Computed values

TaF5 [C2/c] / HSE06 / calculated min. direct gap 7.34 eV / calculated band gap with SOC 7.22 eV / calculated SOC-corrected minimum direct gap 7.22 eV
AgScTe2 [P-4m2] / HSE06 / calculated min. direct gap 2.56 eV / calculated band gap with SOC 1.86 eV / calculated SOC-corrected minimum direct gap 2.39 eV
C24H16CuF6O4 [P-1] / HSE06 / calculated min. direct gap 3.07 eV
RbCuFe2Cl8 [C2/m] / r²SCAN+U+rVV10 / calculated min. direct gap 0.88 eV